DFT results

| formula | symmetry | method | result |
|---|---|---|---|
| tetragonal AgSc2CSn | P4/mmm, No. 123 | WC | unit cell volume (5 atoms) 87.29 Å³ |
| monoclinic Mo2Se3Te | C2/m, No. 12 | optB88-vdW | unit cell volume (24 atoms) 548.9 Å³ |
| NaTl-type NaIn | - | r²SCAN | unit cell volume 392.6 Å³; number of formula units Z 8; volume per atom 24.54 Å³ |
| Mn9Fe3Co2Ge2 | Pm | MACE-MPA-0 (machine-learned potential) | conventional cell volume (Z = 1) 188.8 Å³; volume per atom 11.80 Å³ |